Simulation summary

- MnFe2Rh [I4/mmm]: r²SCAN (remark: another spin order may be lower) net moment per formula unit 9.91 μB
- Hf8CoRhZn2 [I4/mmm]: optB88-vdW total magnetic moment 0.45 μB per formula unit
- Mg5P2Te2 [R-3m]: r²SCAN+rVV10 net moment per formula unit 0.00 μB
- K3As7 [P21/m]: r²SCAN+rVV10 net moment 0.00 μB/formula unit
- BaLaMoReO6 [C2/m]: HSE total magnetic moment 0.00 μB/formula unit
- Ca2Au3In [R-3m]: r²SCAN total magnetic moment per formula unit 0.00 μB
- K2MgH4 [I4/mmm]: r²SCANh total magnetic moment 0.00 μB/formula unit
- Ta5VFe4 [P4/mmm]: r²SCAN magnetic moment 2.49 μB/formula unit
- CsTl3Sn4TeS5 [P21]: r²SCAN+rVV10 net moment per formula unit 0.00 μB
- Li4FeSbO6 [C2]: r²SCAN total magnetic moment 0.00 μB per formula unit
- WMo2O6 [P21/c]: HSE magnetic moment 0.05 μB/formula unit
- Sr4Mn3O10 [Cmce]: r²SCAN+U magnetic moment 0.00 μB/formula unit
- Ni3Cu4 [C2/m]: GGA-PBE net magnetic moment 0.31 μB per formula unit
- Sn2MnO4 [P42/mbc]: HSE (remark: not the ground state) magnetic moment per formula unit 3.00 μB
- BaNi(CO3)2 [R-3c]: r²SCAN total spin moment 0.00 μB per formula unit
- Lu2CuRuO6 [P21/c]: HSE magnetic moment 0.00 μB per formula unit
- HfTa2TiO8 [P2/m]: HSE (remark: another spin order may be lower) magnetic moment 2.00 μB/formula unit
- Cu2FeF9 [P-3m1]: r²SCAN+U magnetic moment 0.00 μB per formula unit
- Fe4Ga4B [P4/mcc]: r²SCAN (remark: the magnetic order is undecided) total magnetic moment 9.28 μB per formula unit
- HgAs2 [P-3m1]: r²SCAN+D4 total magnetic moment 0.00 μB/formula unit
- Po2Te [C2/m]: r²SCAN magnetic moment 0.00 μB/formula unit
- LaRu2P2 [Immm]: r²SCAN net moment 0.00 μB/formula unit
- CaC3H3Br2 [P-3]: r²SCAN total magnetic moment per formula unit 0.00 μB
- Ba2SrPb2Sn4 [Cmmm]: r²SCAN+rVV10 magnetic moment 0.00 μB/formula unit
- ilmenite-type NiMnO3 [R-3]: r²SCAN magnetic moment per formula unit 1.0 μB
- Ba3IrO6 [C2/m]: optPBE-vdW (remark: not the ground state) total magnetic moment per formula unit 2.97 μB
- TiVC2 [P4/nmm]: r²SCAN total spin moment 0.00 μB/formula unit
- CaN2 [Immm]: r²SCAN total spin moment per formula unit 0.00 μB
- Y5AgSe8 [C2/m]: r²SCAN magnetic moment per formula unit 0.00 μB
- CrPb2 [I4/mmm]: LAK (remark: not the ground state) total magnetic moment 3.88 μB per formula unit
- Cd3Sn2TeI6Br2 [P-3m1]: r²SCAN+rVV10 net moment per formula unit 0.00 μB
- TmPtSn [P-62m]: r²SCAN (remark: 4f moments left out) magnetic moment 0.00 μB/formula unit